Computed values

With r2SCAN+rVV10, we obtain for rhombohedral PtCoO2 in R-3m a volume of the unit cell (hexagonal axes) of 121.6 Å³, a number of atoms in the cell of 12 and a volume per atom of 10.13 Å³. With HSE, we obtain for tetragonal Sc2ZrTiAg8 in I4/mmm a volume of the unit cell of 443.5 Å³ and a number of formula units Z of 2. With r²SCAN, we obtain for orthorhombic Ba2Pd in Pnma a volume of the unit cell (Z = 4) of 455.5 Å³. With PET-MAD-S 1.6 (machine-learned potential), we obtain for AgCu2I4 in P-42m a volume of the unit cell (7 atoms) of 226.5 Å³.